crystal	symmetry	functional	remark	result
double perovskite LiLa2ReO6	-	DFT (r2SCAN)	-	total magnetic moment 0.00 μB per formula unit
Ti2WVO8	Cmmm	optB88-vdW	not the ground state	net magnetic moment per formula unit 2.94 μB
h-gallium monotelluride	-	HSE06+D3	-	total spin moment per formula unit 0.00 μB
cerium mercury cobalt fluoride CeHg2Co3F12	C2/m	r2SCAN+U	-	net moment 3.00 μB/formula unit
Fe3Ni intermetallic	Cmmm	r2SCAN+rVV10	-	magnetic moment per formula unit 8.80 μB
Ac2 O7 Si2	P21/c	DFT (r2SCAN)	-	net moment per formula unit 0.00 μB
S5 Se1 Sn2 V1	P3m1	rev-vdW-DF2	another spin order may be lower	net moment 1.03 μB/formula unit
AgIn5S8	Pmma	DFT (r2SCAN)	-	total magnetic moment 0.00 μB/formula unit